{"compound": "CuRhLa₂Sb₄", "space_group": "P-4m2, #115", "method": "revPBE", "unit cell volume [Å³]": 211.0, "number of formula units Z": 1}
{"compound": "K2HgO2", "space_group": "I4/mmm", "method": "PET-MAD-S 1.6+D3(BJ) (machine-learned potential)", "unit cell volume (Z = 2) [Å³]": 207.6, "volume per atom [Å³]": 20.76}
{"compound": "AlIr₃Mn₄", "space_group": "P4/mmm, #123", "method": "r2SCAN", "unit cell volume [Å³]": 110.6, "number of atoms in the cell": 8, "volume per atom [Å³]": 13.82}
{"compound": "ZnNi₆Mn", "space_group": "P-6m2, #187", "method": "MACE-MPA-0 (machine-learned potential)", "unit cell volume [Å³]": 91.57, "number of atoms in the cell": 8, "volume per atom [Å³]": 11.45}
{"compound": "KSiAsTe", "space_group": "P21/c", "method": "r2SCAN", "unit cell volume [Å³]": 525.9, "number of atoms in the cell": 16}
{"compound": "NiPdPtMn₃", "space_group": "Pmm2, #25", "method": "PBEsol", "remark": "not the ground state", "unit cell volume [Å³]": 81.93, "number of atoms in the cell": 6}
{"compound": "Co2SiO4", "space_group": "Fd-3m", "method": "PBEsol", "unit cell volume (Z = 8) [Å³]": 522.9}
{"compound": "AlGa₅P₃Sb₃", "space_group": "P3m1, #156", "method": "r2SCAN", "unit cell volume [Å³]": 293.1, "number of atoms in the cell": 12}
{"compound": "NbV2Mo3", "space_group": "C2/m", "method": "HISS", "unit cell volume [Å³]": 179.2, "number of atoms in the cell": 12}
{"compound": "IrCoW", "space_group": "Imm2, #44", "method": "HSE06", "remark": "doubtful: it relaxed to a cell whose proportions differ from the given one's by over 8%", "unit cell volume (Z = 2) [Å³]": 83.49}
{"compound": "GeMoO₅", "space_group": "P2₁/c, #14", "method": "r²SCAN+rVV10", "unit cell volume [Å³]": 298.8, "number of atoms in the cell": 28}
{"compound": "Au4InSn2Sb", "space_group": "I4/mmm", "method": "HSE06", "unit cell volume (Z = 2) [Å³]": 369.6}
{"compound": "ordered Ga₀.₅Al₀.₅P", "space_group": "P-4m2, #115", "method": "PBE", "unit cell volume [Å³]": 83.46, "number of atoms in the cell": 4}
{"compound": "LaAl3", "space_group": "Pmmn", "method": "r2SCAN", "unit cell volume (8 atoms) [Å³]": 177.6, "volume per atom [Å³]": 22.20}
{"compound": "TiMo3", "space_group": "P4/mmm", "method": "PBEsol", "unit cell volume [Å³]": 61.03, "number of atoms in the cell": 4}
{"compound": "HfLa₄As₅", "space_group": "I4, #79", "method": "PBEsol", "unit cell volume (20 atoms) [Å³]": 525.4, "volume per atom [Å³]": 26.27}
{"compound": "InSc₂N₃", "space_group": "Immm, #71", "method": "r2SCAN", "unit cell volume (12 atoms) [Å³]": 142.6}
{"compound": "2H-molybdenum ditelluride", "space_group": "P6₃/mmc, #194", "method": "rev-vdW-DF2", "unit cell volume (Z = 2) [Å³]": 153.8}
{"compound": "Pd4CuAuSn4", "space_group": "C2/m", "method": "HSE12s", "unit cell volume (20 atoms) [Å³]": 381.3}
{"compound": "Ti₄ScHf₃Si₈", "space_group": "Pm, #6", "method": "PET-OMat-S (machine-learned potential)", "unit cell volume (Z = 1) [Å³]": 258.8}
{"compound": "LiS·H₂O", "space_group": "Immm, #71", "method": "r2SCAN", "unit cell volume [Å³]": 318.0, "number of formula units Z": 4}
{"compound": "Rh₄As₄Te₃Se", "space_group": "R3, #146", "method": "PBEsol", "unit cell volume (hexagonal axes) [Å³]": 680.8, "number of formula units Z": 3}
{"compound": "NiPtFeMn", "space_group": "P4mm, #99", "method": "PBEsol", "unit cell volume (4 atoms) [Å³]": 50.20}
{"compound": "Cs3NiO3", "space_group": "C2/m", "method": "r²SCAN+U", "unit cell volume [Å³]": 645.7, "number of formula units Z": 4}